Simulation summary

Q: What does r2SCAN+rVV10 give for YBi2Cu2O4Se2 in I4/mmm?
A: The vibrational free energy F_vib at T = 50 K is 42 meV per atom, the vibrational free energy F_vib at T = 100 K is 38 meV per atom, the vibrational free energy F_vib at T = 200 K is 21 meV per atom, the vibrational free energy F_vib at T = 298 K is -5 meV per atom, the vibrational free energy F_vib at T = 600 K is -126 meV per atom and the vibrational free energy F_vib at T = 1000 K is -346 meV per atom.

Q: What does r2SCAN meta-GGA give for Nb4B3C2 in Cmcm?
A: The average volume of niobium atoms by Bader partitioning is 11.6 Å³, the average volume of boron atoms by Bader partitioning is 8.8 Å³ and the average volume of carbon atoms by Bader partitioning is 11.6 Å³.

Q: What does MS2 give for TaZrMo4 in F-43m?
A: The DOS near EF (about ±0.2 eV) is 0.624 states/eV per atom.

Task: estimate the r2SCAN+rVV10 result for SrF2(110) [Fm-3m] with a RhSi(110) [P213] overlayer (remark: this method failed a lab check: work of separation).
Answer: work of separation 0.541 J m-2